Simulation summary

Task: estimate the r2SCAN result for orthorhombic yttrium scandate (Pnma).
Answer: Y-projected mean phonon frequency 176 cm^-1, Sc-projected mean phonon frequency 303 cm^-1 and O-projected mean phonon frequency 406 cm^-1

Q: What does r2SCAN give for tetragonal Ca₄SiP₄ (P4₂/nmc)?
A: The Ca-projected mean phonon frequency is 170 cm^-1, the Si-projected mean phonon frequency is 347 cm^-1 and the P-projected mean phonon frequency is 236 cm^-1.

Task: estimate the r2SCAN+U result for BiCrNbO6 (Cmm2).
Answer: Bi-projected mean phonon frequency 128 cm^-1, Cr-projected mean phonon frequency 295 cm^-1, Nb-projected mean phonon frequency 232 cm^-1 and O-projected mean phonon frequency 418 cm^-1

Q: What does r2SCAN give for chalcopyrite silver aluminium sulfide (I-42d)?
A: The Ag-projected mean phonon frequency is 68 cm^-1, the Al-projected mean phonon frequency is 328 cm^-1 and the S-projected mean phonon frequency is 263 cm^-1.

Q: What does r2SCAN give for MgRuSbO6 (P42nm)?
A: The Mg-projected mean phonon frequency is 333 cm^-1, the Ru-projected mean phonon frequency is 270 cm^-1, the Sb-projected mean phonon frequency is 227 cm^-1 and the O-projected mean phonon frequency is 468 cm^-1.

Q: What does r2SCAN give for Tl3AsO4 (P63)?
A: The Tl-projected mean phonon frequency is 55 cm^-1, the As-projected mean phonon frequency is 311 cm^-1 and the O-projected mean phonon frequency is 401 cm^-1.

Task: estimate the r2SCAN result for hexagonal LiErGe (P-62m).
Answer: mean vibrational frequency 204 cm^-1, θD (from mean phonon frequency) 392 K, largest phonon DOS gap 117 cm^-1, zero-point vibrational energy 38.0 meV per atom and specific heat at constant volume at 298 K 0.274 kJ/(kg K)

Task: estimate the r2SCAN+rVV10 result for CdI2-type silicon disulfide.
Answer: Si-projected mean phonon frequency 338 cm^-1 and S-projected mean phonon frequency 287 cm^-1

Task: estimate the r2SCAN+rVV10 result for orthorhombic Tm(OH)₂Cl (Pnma).
Answer: Tm-projected mean phonon frequency 131 cm^-1, O-projected mean phonon frequency 446 cm^-1, H-projected mean phonon frequency 1649 cm^-1 and Cl-projected mean phonon frequency 173 cm^-1

Q: What does r2SCAN+rVV10 give for monoclinic LaCuSe₂ (P2₁/c)?
A: The La-projected mean phonon frequency is 97 cm^-1, the Cu-projected mean phonon frequency is 122 cm^-1 and the Se-projected mean phonon frequency is 140 cm^-1.

Q: What does r2SCAN+U give for trigonal BaNiIrO₆ (P312)?
A: The Ba-projected mean phonon frequency is 92 cm^-1, the Ni-projected mean phonon frequency is 349 cm^-1, the Ir-projected mean phonon frequency is 192 cm^-1 and the O-projected mean phonon frequency is 452 cm^-1.

Task: estimate the r2SCAN+rVV10 result for Cs4RuO4 (C2/m).
Answer: Cs-projected mean phonon frequency 72 cm^-1, Ru-projected mean phonon frequency 199 cm^-1 and O-projected mean phonon frequency 335 cm^-1

Q: What does r2SCAN give for orthorhombic magnesium selenate (Cmce)?
A: The Mg-projected mean phonon frequency is 255 cm^-1, the Se-projected mean phonon frequency is 348 cm^-1 and the O-projected mean phonon frequency is 461 cm^-1.

Task: estimate the r2SCAN+U result for gillespite-type BaCrSi₄O₁₀.
Answer: Ba-projected mean phonon frequency 94 cm^-1, Cr-projected mean phonon frequency 247 cm^-1, Si-projected mean phonon frequency 605 cm^-1 and O-projected mean phonon frequency 505 cm^-1

Q: What does r2SCAN+rVV10 give for MgZnSe2 (Pna21)?
A: The Mg-projected mean phonon frequency is 252 cm^-1, the Zn-projected mean phonon frequency is 145 cm^-1 and the Se-projected mean phonon frequency is 148 cm^-1.

Q: What does r2SCAN give for tetragonal Nb₄CoP (P4/mcc)?
A: The Nb-projected mean phonon frequency is 168 cm^-1, the Co-projected mean phonon frequency is 220 cm^-1 and the P-projected mean phonon frequency is 302 cm^-1.

Q: What does r2SCAN give for monoclinic Zn₂Si₂SbAs₃ (C2)?
A: The Zn-projected mean phonon frequency is 149 cm^-1, the Si-projected mean phonon frequency is 330 cm^-1, the Sb-projected mean phonon frequency is 135 cm^-1 and the As-projected mean phonon frequency is 178 cm^-1.

Task: estimate the r2SCAN+rVV10 result for orthorhombic Hg₃CdSe₄ (Pmn2₁).
Answer: Hg-projected mean phonon frequency 57 cm^-1, Cd-projected mean phonon frequency 97 cm^-1 and Se-projected mean phonon frequency 146 cm^-1

Task: estimate the r2SCAN result for orthorhombic molybdenum monoboride.
Answer: Mo-projected mean phonon frequency 213 cm^-1 and B-projected mean phonon frequency 566 cm^-1

Task: estimate the r2SCAN+rVV10 result for tetragonal Cu₂InAlTe₄ (I-4).
Answer: Cu-projected mean phonon frequency 124 cm^-1, In-projected mean phonon frequency 118 cm^-1, Al-projected mean phonon frequency 277 cm^-1 and Te-projected mean phonon frequency 116 cm^-1

Task: estimate the r2SCAN+rVV10 result for rhombohedral SbSiTe₃ (R-3).
Answer: Sb-projected mean phonon frequency 92 cm^-1, Si-projected mean phonon frequency 324 cm^-1 and Te-projected mean phonon frequency 93 cm^-1

Task: estimate the r2SCAN result for orthorhombic Zn₃CrN₄ (Pmn2₁).
Answer: Zn-projected mean phonon frequency 175 cm^-1, Cr-projected mean phonon frequency 400 cm^-1 and N-projected mean phonon frequency 540 cm^-1

Task: estimate the r2SCAN+rVV10 result for rhombohedral Bi₈Se₉ (R-3m).
Answer: mean vibrational frequency 97 cm^-1, θD (from mean phonon frequency) 186 K, largest phonon DOS gap 0 cm^-1, zero-point vibrational energy 18.1 meV per atom and specific heat at constant volume at 298 K 0.174 kJ/(kg K)